With PBEsol, we obtain for AlSiO3 (P-31m) (+0.5% biaxial strain in the (0001) plane) a harmonic average of the effective mass of holes over crystal directions of 0.818 mₑ, an energy relative to the unstrained structure of 0.588 meV atom⁻¹ and an avg. in-plane stress (+ = tension) of 2.016 GPa.